## monoclinic Cu2ZnSiSe3S (space group Cm, no. 8)
DFT-r2SCAN results
highest polar longitudinal frequency: 475 cm-1